V6Cr5Rh (space group Immm)
functional: r2SCAN
resistivity–mean free path product along the worst axis: 13.0 ×10⁻¹⁶ Ω m²
current spin polarisation P: -7 %